DFT results

When the 119Sn Mössbauer spectrum of BaPdCuSn2 in I-4m2 is calculated with r²SCAN, the Sn isomer shift relative to CaSnO3 or SnO2 is 1.96 mm/s, the QS(Sn) is -1.04 mm/s, the principal EFG component Vzz at the Sn site is 12.5 ×10²¹ V/m² and the tin electric field gradient (EFG) asymmetry parameter is 0.03. We ran r²SCAN on 119Sn Mössbauer spectroscopy of Ac1 O6 Ru1 Sn1 in P-31c and found that its Sn isomer shift relative to CaSnO3 or SnO2 is 0.26 mm/s, its QS(Sn) is -0.34 mm/s, its principal EFG component Vzz at the Sn site is 4.05 ×10²¹ V/m² and its tin electric field gradient (EFG) asymmetry parameter is 0.06. We ran r²SCAN on the 119Sn Mössbauer spectrum of Ba3ScSn2O9 in P-3m1 and found that its Sn isomer shift relative to CaSnO3 or SnO2 is 0.07 mm/s, its QS(Sn) is -0.05 mm/s, its principal EFG component Vzz at the Sn site is 0.56 ×10²¹ V/m² and its tin electric field gradient (EFG) asymmetry parameter is 0.00. When 119Sn Mössbauer spectroscopy of Sn1 Ta1 Zr1 in I4/mmm is calculated with r²SCAN, the Sn isomer shift relative to CaSnO3 or SnO2 is 1.62 mm/s, the QS(Sn) is 0.25 mm/s, the principal EFG component Vzz at the Sn site is -3.07 ×10²¹ V/m² and the tin electric field gradient (EFG) asymmetry parameter is 0.00.